Calculated properties

crystal	space group	system	theory	result
scandium sesquitelluride	R$\bar{3}$	-	HSE06 with spin–orbit coupling	Seebeck tensor component S$_{aa}$ at 300 K without doping 399 μV/K; Seebeck tensor component S$_{aa}$ at 600 K without doping 209 μV/K; Seebeck tensor component S$_{aa}$ at 900 K without doping 157 μV/K; Seebeck tensor component S$_{cc}$ at 300 K without doping 803 μV/K; Seebeck tensor component S$_{cc}$ at 600 K without doping 443 μV/K; Seebeck tensor component S$_{cc}$ at 900 K without doping 307 μV/K
RbMgAs	P4/nmm	on the lattice of RbMgP	CAM-B3LYP	calculated electronic band gap 4.66 eV
TiRh$_3$Au$_5$	Imm2	-	DFT-LDA	DOS within ~0.4 eV of E$_F$ 0.787 states/eV per atom
VFeCoGa	F-43m	-	r²SCAN+DMFT at 600 K with a fixed double counting	magnetic-ion contribution to the states at the poorer edge of the DMFT gap (0 if there is no gap or a wide band sets it) 0.00 %; mean persistent Fe moment (DMFT) 0.62 μ_B